Simulation summary

According to DFT-r2SCAN, Ca2ScNi3As4 (No. 115) has a mean interband ε″ (800–2500 nm) of 16.
According to DFT-r2SCAN, Hf2TiIn (No. 139) has a mean interband ε″ (800–2500 nm) of 37.